r2SCAN+U predicts that tetragonal CuCoCrO4 (space group #91) has a calculated direct band gap of 0.29 eV.

r2SCAN predicts that orthorhombic Ba2Zn2Sn3 (space group #63) has an absorption cross section per particle volume (C_abs/V) for a small sphere immersed in water, 400 to 700 nm of 16 μm²/μm³ and an absorption cross section per particle volume (C_abs/V) for a small sphere immersed in water, 700 to 1350 nm of 4.3 μm²/μm³.

r2SCAN predicts that trigonal CaYIn (space group #156) has a real part of the relative permittivity at 633 nm of -2.4 and an imaginary relative permittivity (2nk) at 633 nm of 13.

HSE06 gives monoclinic La6Sb3AsP2 (space group #12) a calculated fundamental gap including spin–orbit effects of 0.00 eV.

r2SCAN gives tetragonal U2OsC2 (space group #139) a ħω_p of 2.63 eV, a square root of the mean-square Fermi velocity of 3.38 ×10⁵ m/s, a product of electrical resistivity ρ and carrier mean free path λ of 26.4 ×10⁻¹⁶ Ω m², a ħω_p,min of 0.63 eV, a largest principal plasma frequency of 3.20 eV and a figure of merit ρλ along the optimal transport axis of 18.2 ×10⁻¹⁶ Ω m².

r2SCAN predicts that orthorhombic Rh5PtGa6 (space group #71) has a reflectance (λ = 450 nm) of 46 %, a reflectance (λ = 550 nm) of 44 %, a reflectance (λ = 633 nm) of 50 % and a reflectance (λ = 650 nm) of 51 %.

r2SCAN predicts that Hf2Zr2Al3 (space group P6/mmm) (+1% biaxial strain in the (0001) plane) has an a of 5.432 angstrom, a c-axis length of 5.389 angstrom, a volumetric mass density of 7.480 g/cm3, a ⟨dNN⟩ of 2.801 angstrom, a shortest Al–X distance (X in the first shell) of 2.716 angstrom and a maximum distance from Al to its first-shell neighbors of 3.117 angstrom.

r2SCAN+D4 predicts that orthorhombic MgZnO2 (space group #31) (biaxial ε∥ = +0.8%, (001) plane) has an elastic strain energy of 0.602 meV/atom and an avg. in-plane stress (+ = tension) of 1.097 GPa.